First-principles data

formula, symmetry, method, result
BaCrO₄ (barium chromate), Pnma, BEEF-vdW, unit cell volume 396.7 Å³; number of formula units Z 4
BaHI (barium hydride iodide), P4/nmm, PET-OMAD-S (machine-learned potential), unit cell volume (Z = 2) 165.5 Å³
Ta₂MoN₃, Pmc2₁, PBEsol, conventional cell volume 132.2 Å³; number of atoms in the cell 12
MgPd₃B, R3̄c, r²SCAN, volume of the unit cell (hexagonal axes) 426.6 Å³; number of atoms in the cell 30
Sn₂Si, C2/m, r²SCAN+SOC, volume of the unit cell 353.4 Å³; number of formula units Z 4
ScTi₃C₄, Pm3̄m, r²SCAN, cell volume V (8 atoms) 85.44 Å³
ZrNbTi₂Si₄, Pmm2, r²SCAN, volume of the unit cell (Z = 1) 127.8 Å³
Au₂AgPd₃In₂, C222, r²SCAN, unit-cell volume (Z = 2) 272.9 Å³
MoNi7, P-6m2, HSE12s, conventional cell volume 87.04 Å³; number of formula units Z 1
AuGaTe₂, I4̄2d, vdW-DF2, conventional cell volume 553.4 Å³; number of formula units Z 4
TaMo₂C₂, C2/m, MACE-MPA-0 (machine-learned potential), cell volume V (Z = 2) 118.7 Å³
CuInS₂ (copper indium sulfide), Aem2, MACE-MPA-0 (machine-learned potential), unit cell volume 702.2 Å³; number of formula units Z 8
Th₂N₂Te, P3̄m1, r²SCAN+rVV10, unit-cell volume 108.9 Å³; number of atoms in the cell 5
CdInGeAsSeCl₂, P3̄m1, r²SCAN, cell volume V 384.2 Å³; number of formula units Z 2
HfSe, P63/mmc, r²SCAN, cell volume (Z = 2) 76.42 Å³
Mg₅ZnS₂Se₃Te, Pm, MACE-MPA-0 (machine-learned potential), unit-cell volume (12 atoms) 317.2 Å³